4H-GeC
functional: r²SCAN
conventional cell volume (8 atoms): 95.69 Å³

Na2Pd3S4 (Immm)
functional: r²SCAN
conventional cell volume (Z = 2): 346.7 Å³

ScP (Fm-3m)
functional: r²SCAN
conventional cell volume: 150.9 Å³
number of atoms in the cell: 8

SnO2 (I4/m)
functional: r²SCAN
conventional cell volume: 362.2 Å³
number of formula units Z: 8

ZnCd3Se4O12 (P-1)
functional: PBEsol
conventional cell volume: 259.1 Å³
number of formula units Z: 1

cubic Ag-Al compound AgAl$_{3}$ (Pm$\bar{3}$m)
functional: MACE-MPA-0 (machine-learned potential)
conventional cell volume (4 atoms): 66.74 Å³

tetragonal Ta$_{4}$Ru$_{2}$NiPdSn$_{4}$ (I$\bar{4}$)
functional: PBEsol
conventional cell volume: 453.3 Å³
number of formula units Z: 2

Bi5Ga2O12 (C2/m)
functional: r²SCAN
conventional cell volume (Z = 2): 514.5 Å³
volume per atom: 13.54 Å³

hexagonal BaNi$_{3}$Si$_{2}$ (barium nickel silicide) (P6$_{3}$/mmc)
functional: r²SCAN
conventional cell volume: 201.6 Å³
number of formula units Z: 2

NaNbO3 (R3m)
functional: SevenNet-0 (machine-learned potential)
conventional cell volume (hexagonal axes, 15 atoms): 196.1 Å³
volume per atom: 13.08 Å³

trigonal Cd$_{2}$SeS (P3m1)
functional: PET-MAD-S 1.6 (machine-learned potential)
conventional cell volume: 108.1 Å³
number of formula units Z: 1

high-temperature V$_{3}$O$_{5}$
functional: r2SCAN+U
conventional cell volume (Z = 4): 328.0 Å³

A15 Cr$_{3}$Si
functional: r²SCAN
conventional cell volume: 89.46 Å³
number of atoms in the cell: 8
volume per atom: 11.18 Å³

NiAs-type NiTe (P63/mmc)
functional: r2SCAN+rVV10
conventional cell volume: 72.04 Å³
number of formula units Z: 2
volume per atom: 18.01 Å³

triclinic CsH$_{6}$I$_{3}$ (P$\bar{1}$)
functional: r2SCAN+rVV10
conventional cell volume (Z = 2): 533.4 Å³

BiMnTeO6 (C2/c)
functional: r2SCAN+U
conventional cell volume (36 atoms): 469.4 Å³
volume per atom: 13.04 Å³

monoclinic Na$_{2}$CdUSe$_{4}$ (sodium cadmium uranium selenide) (P2/m)
functional: r2SCAN+rVV10
conventional cell volume: 199.1 Å³
number of atoms in the cell: 8
volume per atom: 24.89 Å³

rhombohedral Lu$_{2}$PbCl$_{2}$ (lutetium lead chloride) (R$\bar{3}$m)
functional: r2SCAN+rVV10
conventional cell volume (hexagonal axes, 15 atoms): 406.7 Å³

tetragonal V-Al-Fe compound V$_{2}$Al$_{5}$Fe (P$\bar{4}$m2)
functional: MACE-MPA-0 (machine-learned potential)
remark: not the ground state
conventional cell volume (8 atoms): 111.0 Å³

orthorhombic Gd$_{3}$SiO$_{5}$N (Cmc2$_{1}$)
functional: r²SCAN
conventional cell volume (40 atoms): 542.8 Å³
volume per atom: 13.57 Å³

orthorhombic Hf$_{2}$V$_{2}$WO$_{12}$ (hafnium vanadium tungsten oxide) (Pbcn)
functional: r²SCAN
conventional cell volume (68 atoms): 1186 Å³

triclinic Ga$_{5}$BiP$_{4}$ (gallium bismuth phosphide) (P1)
functional: r2SCAN+rVV10
conventional cell volume (Z = 8): 1687 Å³

hexagonal BaCaSbH (P6$_{3}$mc)
functional: LAK
conventional cell volume: 271.5 Å³
number of formula units Z: 2

Dy5Tl3 (I4/mcm)
functional: r²SCAN
conventional cell volume (32 atoms): 916.2 Å³
volume per atom: 28.63 Å³